{"compound": "orthorhombic intermetallic Sr₃In₂Sn₂", "space_group": "Immm", "method": "r2SCAN", "real dielectric function ε1(633 nm)": 11, "imaginary permittivity ε″ at 633 nm": 15}
{"compound": "monoclinic intermetallic Y₄NiCu₃", "space_group": "Pm", "method": "r2SCAN", "Im ε_inter at ħω = 3 eV": 9.0, "Im ε_inter at ħω = 5 eV": 4.9}
{"compound": "orthorhombic intermetallic RuAu₃", "space_group": "Cmmm", "method": "PET-MAD-S 1.6 (machine-learned potential)", "formation energy [eV/atom]": 0.34}
{"compound": "TlSrVS4", "space_group": "P21/m", "method": "r²SCAN+rVV10", "hull distance [meV/atom]": 0.0, "atomization energy per atom [eV/atom]": 4.38, "calculated density [g/cc]": 4.31, "heat of formation with spin-orbit effects included [eV/atom]": -1.276}